Simulation summary

crystal  space group  theory  undoped Seebeck coefficient at 600 K [μV K⁻¹]  undoped Seebeck coefficient at 900 K [μV K⁻¹]
AuCu3S2  P1  HSE06 + SOC  -154  -167